First-principles data

1. Mn8Ta3Zn [P3m1]: r2SCAN elastic constant (C11) 222 GPa, elastic constant (C12) 24.6 GPa, elastic constant (C13) 41.8 GPa, elastic constant (C33) 264 GPa, elastic constant (C44) 82.3 GPa, elastic constant (C14) 4.0 GPa
2. La4Se7S [P1], electrons: r2SCAN + spin-orbit coupling (remark: The undoped crystal's own electrons and holes change the coefficient by 10 μV/K or more up to 10¹⁹ per cm³ at 600 K and up to 10¹⁹ at 900 K, and the second set's often at heavier doping and lower temperature too. Those values, of which some even have their sign reversed, hang on the gap, and on giving electrons and holes the same relaxation time. r2SCAN usually makes a gap too narrow) Seebeck coefficient at 600 K (doping 1e+18 per cm³) 71 μV/K, Seebeck coefficient at 600 K (doping 1e+19 per cm³) -242 μV/K, Seebeck coefficient at 600 K (doping 1e+20 per cm³) -110 μV/K
3. Sc2MnNiGa4 [Amm2]: r2SCAN shear modulus 61.8 GPa, Young's modulus 155 GPa, Poisson ratio 0.25, density 6.23 g/cm³, hydrostatic bulk modulus 103 GPa, universal anisotropy index 0.56
4. CoO6PbSe2 [Pna21]: r2SCAN+U magnetic moment 0.00 μB per atom
5. BiLaO4Zn [Ama2]: the learned potential PET-MAD, at its own relaxed structure and not DFT's volume in a learned potential, at its own relaxed structure 14.96 Å³ per atom, formation energy in a learned potential, at its own relaxed structures -2.147 eV per atom, energy above rivals in a learned potential, at its own relaxed structures 146 meV per atom
6. Ni10P3Sn [P-3m1]: r2SCAN reflectance (450 nm) 45 %, reflectance (550 nm) 51 %, reflectance (633 nm) 55 %, reflectance (650 nm) 56 %
7. Mo3S7TeV [Pm]: optPBE-vdW volume 19.5 Å³ per atom
8. O14P5Sb3 [P-1]: r2SCAN calculated band gap 2.90 eV